Calculated properties

Ca₂PtSn₂ [C2/m, No. 12] | r2SCAN meta-GGA | energy above hull: 8 meV/atom | cohesive energy: 4.17 eV/atom | states at Fermi level: 0.35 per eV per atom | unenhanced Sommerfeld coefficient: 4.05 mJ/(mol K²) | density: 6.66 g/cm³ | formation energy with spin-orbit coupling: -0.881 eV/atom
Mg₃Ga₂Al₂ [Immm, No. 71] | r2SCAN meta-GGA | energy above hull: 59 meV/atom | cohesive energy: 2.63 eV/atom | states at Fermi level: 0.33 per eV per atom | unenhanced Sommerfeld coefficient: 5.39 mJ/(mol K²) | density: 3.40 g/cm³